Calculated properties

r2SCAN meta-GGA predicts that BaGa₄O₈Sr (P3̄1m, trigonal) (remark: has imaginary modes) has a most imaginary phonon frequency of -33 cm^-1, a high-frequency edge of the phonon DOS of 891 cm^-1 and a highest LO phonon frequency at Γ of 891 cm^-1.